Calculated properties

Q: What does r²SCAN and HSE06 give for TlV5S8 in Cm?
A: The elastic constant C44 is 44.6 GPa, the elastic constant C55 is 35.0 GPa, the elastic constant C66 is 43.5 GPa, the elastic constant C15 is 1.2 GPa, the elastic constant C25 is 7.1 GPa and the elastic constant C35 is 13.1 GPa.

Q: What does r²SCAN+U give for CoO2 (cobalt dioxide) in No. 58?
A: The elastic constant C44 is 156 GPa, the elastic constant C55 is 143 GPa and the elastic constant C66 is 213 GPa.

Q: What does r2SCAN give for KDy(SO4)2·H2O in P21/c?
A: The elastic constant C11 is 84.6 GPa, the elastic constant C12 is 33.4 GPa, the elastic constant C13 is 33.1 GPa, the elastic constant C22 is 39.9 GPa, the elastic constant C23 is 32.1 GPa and the elastic constant C33 is 91.2 GPa.

Q: What does r2SCAN give for CaAl2S4 (calcium thioaluminate) in No. 70?
A: The elastic constant C11 is 130 GPa, the elastic constant C12 is 24.0 GPa, the elastic constant C13 is 24.0 GPa, the elastic constant C22 is 94.3 GPa, the elastic constant C23 is 25.0 GPa and the elastic constant C33 is 70.0 GPa.

Q: What does r2SCAN give for RhNb2Ti2 in No. 139?
A: The elastic constant C11 is 234 GPa, the elastic constant C12 is 150 GPa, the elastic constant C13 is 127 GPa, the elastic constant C33 is 256 GPa, the elastic constant C44 is 61.8 GPa and the elastic constant C66 is 48.8 GPa.

Q: What does r2SCAN give for RuSr2BaO5 in No. 71?
A: The elastic constant C44 is 61.8 GPa, the elastic constant C55 is 54.4 GPa and the elastic constant C66 is 28.7 GPa.

Task: estimate the r2SCAN result for BaAl2Si2O8 in P21/c.
Answer: elastic constant C44 46.7 GPa, elastic constant C55 39.0 GPa, elastic constant C66 46.1 GPa, elastic constant C15 -2.7 GPa, elastic constant C25 -2.5 GPa and elastic constant C35 1.2 GPa

Task: estimate the r2SCAN result for CoRbC4O4 in No. 15.
Answer: elastic constant C46 -0.4 GPa

Q: What does r2SCAN give for Ga3Y2 in No. 43?
A: The elastic constant C11 is 136 GPa, the elastic constant C12 is 50.1 GPa, the elastic constant C13 is 37.9 GPa, the elastic constant C22 is 140 GPa, the elastic constant C23 is 52.0 GPa and the elastic constant C33 is 146 GPa.

Task: estimate the r2SCAN result for W4NbSi10 in No. 139.
Answer: elastic constant C11 394 GPa, elastic constant C12 142 GPa, elastic constant C13 101 GPa, elastic constant C33 543 GPa, elastic constant C44 217 GPa and elastic constant C66 211 GPa

Q: What does r²SCAN+rVV10 give for C11H15BF2 in No. 2?
A: The elastic constant C11 is 20.0 GPa, the elastic constant C12 is 7.7 GPa, the elastic constant C13 is 13.0 GPa, the elastic constant C22 is 23.4 GPa, the elastic constant C23 is 7.1 GPa and the elastic constant C33 is 18.5 GPa.

Task: estimate the r²SCAN+U result for MnMgF5 in No. 2.
Answer: elastic constant C11 102 GPa, elastic constant C12 54.9 GPa, elastic constant C13 26.5 GPa, elastic constant C22 129 GPa, elastic constant C23 48.3 GPa and elastic constant C33 86.8 GPa

Q: What does r2SCAN give for Ga2Se2S in No. 9?
A: The elastic constant C46 is -1.9 GPa.

Task: estimate the r2SCAN result for MoAl2Sr3O9 in No. 164.
Answer: elastic constant C11 341 GPa, elastic constant C12 104 GPa, elastic constant C13 81.5 GPa, elastic constant C33 357 GPa, elastic constant C44 95.1 GPa and elastic constant C14 31.2 GPa

Task: estimate the r²SCAN+U and HSE06 result for CaLaCrMoO6 in Pc.
Answer: elastic constant C46 -2.1 GPa

Q: What does r2SCAN give for Ag4MgY in No. 12?
A: The elastic constant C11 is 125 GPa, the elastic constant C12 is 72.8 GPa, the elastic constant C13 is 58.3 GPa, the elastic constant C22 is 88.1 GPa, the elastic constant C23 is 67.1 GPa and the elastic constant C33 is 101 GPa.

Task: estimate the r²SCAN+U result for V8BaO16 in No. 2.
Answer: elastic constant C44 21.4 GPa, elastic constant C55 75.8 GPa, elastic constant C66 88.4 GPa, elastic constant C14 -10.1 GPa, elastic constant C15 2.3 GPa and elastic constant C16 0.6 GPa

Task: estimate the r2SCAN result for Nb2MnAl3 in P63/mmc.
Answer: elastic constant C11 294 GPa, elastic constant C12 68.3 GPa, elastic constant C13 79.2 GPa, elastic constant C33 285 GPa and elastic constant C44 104 GPa

Task: estimate the r²SCAN+rVV10 result for C4H4CuIN2S in No. 2.
Answer: elastic constant C45 -4.6 GPa, elastic constant C46 0.3 GPa and elastic constant C56 -1.1 GPa

Task: estimate the r2SCAN result for Cs3HS2O8 in No. 12.
Answer: elastic constant C11 36.9 GPa, elastic constant C12 18.4 GPa, elastic constant C13 14.8 GPa, elastic constant C22 48.3 GPa, elastic constant C23 15.4 GPa and elastic constant C33 31.7 GPa

Task: estimate the r2SCAN result for AuRh2Si4 in No. 166.
Answer: elastic constant C11 189 GPa, elastic constant C12 158 GPa, elastic constant C13 103 GPa, elastic constant C33 355 GPa, elastic constant C44 32.7 GPa and elastic constant C14 3.4 GPa

Task: estimate the r2SCAN result for Pd4Zr2HfAs4 in No. 6.
Answer: elastic constant C46 1.0 GPa

Q: What does r2SCAN give for Y6Au2Se3S in C2/m?
A: The elastic constant C11 is 150 GPa, the elastic constant C12 is 34.6 GPa, the elastic constant C13 is 46.7 GPa, the elastic constant C22 is 130 GPa, the elastic constant C23 is 69.6 GPa and the elastic constant C33 is 107 GPa.

Task: estimate the r2SCAN result for Y3SbO7 in No. 2.
Answer: elastic constant C44 82.7 GPa, elastic constant C55 94.5 GPa, elastic constant C66 88.5 GPa, elastic constant C14 4.4 GPa, elastic constant C15 -2.1 GPa and elastic constant C16 -0.2 GPa

Task: estimate the r²SCAN+rVV10 result for BaHfSe3 in P-1.
Answer: elastic constant C24 1.2 GPa, elastic constant C25 -1.5 GPa, elastic constant C26 -1.4 GPa, elastic constant C34 0.1 GPa, elastic constant C35 1.1 GPa and elastic constant C36 0.8 GPa

Task: estimate the r2SCAN result for Zn3Au3Ti2 in No. 160.
Answer: elastic constant C11 218 GPa, elastic constant C12 118 GPa, elastic constant C13 90.2 GPa, elastic constant C33 241 GPa, elastic constant C44 26.0 GPa and elastic constant C14 -32.8 GPa

Task: estimate the r2SCAN result for FeReP in No. 62.
Answer: elastic constant C44 180 GPa, elastic constant C55 164 GPa and elastic constant C66 209 GPa

Q: What does r²SCAN+U give for Na2MnP2O7 in P-1?
A: The elastic constant C44 is 34.5 GPa, the elastic constant C55 is 36.0 GPa, the elastic constant C66 is 30.9 GPa, the elastic constant C14 is 9.6 GPa, the elastic constant C15 is 8.1 GPa and the elastic constant C16 is -9.4 GPa.

Task: estimate the r2SCAN result for NbTi5N6 in No. 12.
Answer: elastic constant C46 40.2 GPa

Q: What does r2SCAN give for CaCr6S8 in R-3?
A: The elastic constant C15 is 4.1 GPa.

Q: What does r²SCAN+U give for V2P3O10 in P21/m?
A: The elastic constant C44 is 40.0 GPa, the elastic constant C55 is 69.7 GPa, the elastic constant C66 is 69.7 GPa, the elastic constant C15 is 6.8 GPa, the elastic constant C25 is 27.8 GPa and the elastic constant C35 is -10.6 GPa.

Q: What does r2SCAN give for Sn2Ni3Mg in No. 191?
A: The elastic constant C11 is 143 GPa, the elastic constant C12 is 83.0 GPa, the elastic constant C13 is 80.0 GPa, the elastic constant C33 is 267 GPa and the elastic constant C44 is 50.9 GPa.